DFT results

DFT-r2SCAN gives IrAgPb₂ [Fm3̄m, cubic] a magnetic moment of 0.00 μB/formula unit. r²SCAN+rVV10 gives Ga5As3Te2Se [Pmm2] a net magnetic moment per formula unit of 0.00 μB. r²SCAN+rVV10 gives Ag₂AlBSe₄ [I4̄, tetragonal] a magnetic moment of 0.00 μB/formula unit. DFT-r2SCAN gives ZrAl₃C₃ [P6₃/mmc, hexagonal] a total spin moment of 0.00 μB/formula unit. DFT-HSE06 predicts that KBaBiF6 [P3] has a net moment of 0.00 μB per formula unit. r²SCAN+rVV10 gives K₂Ge₂SiO₇ [P4̄2₁m, tetragonal] a net magnetic moment of 0.00 μB/formula unit. DFT-r2SCAN gives NaSr₃RuO₆ [R3̄c, rhombohedral] a magnetic moment per formula unit of 0.00 μB. r²SCAN+U gives Mn2TiO6 [P42/mnm] a total magnetic moment of 0.00 μB per formula unit. DFT-r2SCAN gives LiCaP [P-62m] a total spin moment of 0.00 μB/formula unit. DFT-PBEsol gives Pt₂CoCu₄ [C2/m, monoclinic] (remark: another spin order may be lower) a total magnetic moment per formula unit of 1.64 μB. DFT-PBE predicts that NdSBr [P2₁/c, monoclinic] (remark: 4f moments left out) has a total spin moment of 0.00 μB/formula unit. TM predicts that Cu3Au-type MnNi₃ has a net moment of 5.15 μB/formula unit. HSE06+D3 predicts that LiCuZnGeS₄ [I4̄, tetragonal] has a total magnetic moment of 0.00 μB/formula unit. DFT-r2SCAN predicts that TaRhPt2 [Cmcm] has a net magnetic moment per formula unit of 0.00 μB. DFT-r2SCAN predicts that CaAu₄Al₂ [I4/mmm, tetragonal] has a total magnetic moment per formula unit of 0.00 μB. DFT-r2SCAN predicts that CoNi₂Ag₃ [Cm, monoclinic] (remark: another spin order may be lower) has a total magnetic moment per formula unit of 2.80 μB.